r2SCAN run on ZnNi(CN)4 (zinc tetracyanonickelate) in P4_2/mcm, #132 finished: unit-cell volume (Z = 2) = 355.2 Å³
r2SCAN run on Rh in Fm-3m finished: unit-cell volume = 54.87 Å³, number of atoms in the cell = 4
r2SCAN+D4 run on corundum-type rhodium(III) oxide finished: unit-cell volume (hexagonal axes) = 315.0 Å³, number of formula units Z = 6
r2SCAN run on PdZrF6 in R-3, #148 finished: unit-cell volume (hexagonal axes) = 371.0 Å³, number of formula units Z = 3
r2SCAN run on LaRhH3 in P2_1/m, #11 finished: unit-cell volume = 236.8 Å³, number of atoms in the cell = 20
PBEsol run on CsYS2 in R3m, #160 finished: unit-cell volume (hexagonal axes, Z = 3) = 336.0 Å³
LDA run on CoPbH3 in Cmcm, #63 finished: unit-cell volume = 208.1 Å³, number of formula units Z = 4, volume per atom = 10.40 Å³
LDA run on MgYAu2 in Fm-3m, #225 finished: unit-cell volume (16 atoms) = 310.9 Å³, volume per atom = 19.43 Å³
r2SCAN+rVV10 run on Li2Co3NbO8 in R-3m, #166 finished: unit-cell volume (hexagonal axes, 42 atoms) = 399.0 Å³, volume per atom = 9.500 Å³
r2SCAN run on BiRhSe in P2_13, #198 finished: unit-cell volume = 254.9 Å³, number of formula units Z = 4
SevenNet-l3i5 (machine-learned potential) run on antiperovskite Fe3PdN finished: unit-cell volume = 57.64 Å³, number of atoms in the cell = 5, volume per atom = 11.53 Å³
r2SCAN+rVV10 run on C10H11Cl4GaN2 in Cmc2_1, #36 finished: unit-cell volume (112 atoms) = 1408 Å³, volume per atom = 12.57 Å³
r2SCAN run on WRhB3 in P6_3mc, #186 finished: unit-cell volume (Z = 2) = 99.20 Å³
PBE+D3(BJ) run on ordered Sn0.5Ge0.5 in F-43m, #216 finished: unit-cell volume (8 atoms) = 235.6 Å³
r2SCAN run on α-Ti in P63/mmc finished: unit-cell volume (2 atoms) = 34.57 Å³
PBEsol run on CaIn2Si2 in P4mm finished: unit-cell volume (5 atoms) = 135.3 Å³
vdW-DF3-opt2 run on Rb2O in R-3m finished: unit-cell volume (hexagonal axes, Z = 6) = 505.6 Å³, volume per atom = 28.09 Å³
PBEsol run on ordered Hg0.5Cd0.5Se in P3m1, #156 finished: unit-cell volume (4 atoms) = 114.6 Å³
rVV10 run on simple cubic phosphorus finished: unit-cell volume (1 atom) = 15.34 Å³
PBE+D3(BJ) run on MoReS3Se in P3m1, #156 finished: unit-cell volume = 104.9 Å³, number of formula units Z = 1
r2SCAN run on GdScO2 in R-3m, #166 finished: unit-cell volume (hexagonal axes) = 153.2 Å³, number of formula units Z = 3, volume per atom = 12.77 Å³
r2SCAN+rVV10 run on YICl2 in C2/m, #12 finished: unit-cell volume = 548.8 Å³, number of atoms in the cell = 16, volume per atom = 34.30 Å³
LAK run on TiZn2Sn in P4/mmm, #123 finished: unit-cell volume = 69.57 Å³, number of atoms in the cell = 4
r2SCAN run on MgHf3Mo in P4/nmm, #129 finished: unit-cell volume = 207.4 Å³, number of formula units Z = 2, volume per atom = 20.74 Å³